Simulation summary

Formula, Space group, Theory, Remark, Result
strontium lanthanum phosphide (Sr3LaP3), "P213, cubic", HSE06 + SOC, -, equilibrium electron-hole pair density of the undoped crystal at 900 K 2.6e+15 cm^-3
rhombohedral BaBiO3, -, HSE06 + SOC, -, equilibrium electron-hole pair density of the undoped crystal at 600 K 2e+17 cm^-3; equilibrium electron-hole pair density of the undoped crystal at 900 K 2.8e+18 cm^-3
BiRhO3, Pnma, r²SCAN + SOC, "The undoped crystal's own electrons and holes change the coefficient by 10 μV/K or more up to 10¹⁹ per cm³ at 600 K and up to 10²⁰ at 900 K, and the second set's often at heavier doping and lower temperature too. Those values, of which some even have their sign reversed, hang on the gap, and on giving electrons and holes the same relaxation time. r2SCAN usually makes a gap too narrow. HSE06 gives these bands a gap of 1.65 eV", equilibrium electron-hole pair density of the undoped crystal at 300 K 1.6e+15 cm^-3; equilibrium electron-hole pair density of the undoped crystal at 600 K 1.6e+18 cm^-3; equilibrium electron-hole pair density of the undoped crystal at 900 K 2.1e+19 cm^-3
AgHg2BSe4, "I-4, tetragonal", r²SCAN + SOC, "The undoped crystal's own electrons and holes change the coefficient by 10 μV/K or more up to 10¹⁸ per cm³ at 300 K, up to 10¹⁹ at 600 K and up to 10²⁰ at 900 K, and the second set's often at heavier doping and lower temperature too. Those values, of which some even have their sign reversed, hang on the gap, and on giving electrons and holes the same relaxation time. r2SCAN usually makes a gap too narrow. HSE06 gives these bands a gap of 0.59 eV", equilibrium electron-hole pair density of the undoped crystal at 300 K 2.2e+17 cm^-3; equilibrium electron-hole pair density of the undoped crystal at 600 K 2.2e+18 cm^-3; equilibrium electron-hole pair density of the undoped crystal at 900 K 7.8e+18 cm^-3
copper niobium nitride (CuNbN2), "R-3m, rhombohedral", HSE06 + SOC, -, equilibrium electron-hole pair density of the undoped crystal at 600 K 8e+14 cm^-3; equilibrium electron-hole pair density of the undoped crystal at 900 K 8e+16 cm^-3
tungsten telluride (WTe2), "Pmn21, orthorhombic", HSE06 + SOC, -, equilibrium electron-hole pair density of the undoped crystal at 300 K 3.2e+19 cm^-3; equilibrium electron-hole pair density of the undoped crystal at 600 K 7.1e+19 cm^-3; equilibrium electron-hole pair density of the undoped crystal at 900 K 1.3e+20 cm^-3
lithium rhodium silicide (LiRh2Si2), "P4/mbm, tetragonal", r²SCAN + SOC, "The undoped crystal's own electrons and holes change the coefficient by 10 μV/K or more up to 10²¹ per cm³ at 300 K, up to 10²¹ at 600 K and up to 10²¹ at 900 K, and the second set's often at heavier doping and lower temperature too. Those values hang on the overlap, and on giving electrons and holes the same relaxation time. HSE06 gives these bands no gap", equilibrium electron-hole pair density of the undoped crystal at 300 K 7.3e+21 cm^-3; equilibrium electron-hole pair density of the undoped crystal at 600 K 7.3e+21 cm^-3; equilibrium electron-hole pair density of the undoped crystal at 900 K 7.3e+21 cm^-3
ordered CuIn0.5Ga0.5S2, "I-4, tetragonal", HSE06 + SOC, -, equilibrium electron-hole pair density of the undoped crystal at 900 K 1.5e+15 cm^-3
sulphotsumoite (Bi3Te2S), -, HSE06 + SOC, -, equilibrium electron-hole pair density of the undoped crystal at 300 K 2e+19 cm^-3; equilibrium electron-hole pair density of the undoped crystal at 600 K 8e+19 cm^-3; equilibrium electron-hole pair density of the undoped crystal at 900 K 1.5e+20 cm^-3
strontium phosphide (Sr5P4), "Cmce, orthorhombic", HSE06 + SOC, -, equilibrium electron-hole pair density of the undoped crystal at 900 K 3.6e+16 cm^-3
tin sulfide (SnS), "Cmcm, orthorhombic", r²SCAN + SOC, "The undoped crystal's own electrons and holes change the coefficient by 10 μV/K or more up to 10¹⁹ per cm³ at 900 K, and the second set's often at heavier doping and lower temperature too. Those values hang on the gap, and on giving electrons and holes the same relaxation time. r2SCAN usually makes a gap too narrow. HSE06 gives these bands a gap of 1.31 eV", equilibrium electron-hole pair density of the undoped crystal at 600 K 1.6e+16 cm^-3; equilibrium electron-hole pair density of the undoped crystal at 900 K 5.2e+17 cm^-3
ordered CaTe0.5Se0.25S0.25, "P2/m, monoclinic", r²SCAN + SOC, -, equilibrium electron-hole pair density of the undoped crystal at 900 K 3.7e+15 cm^-3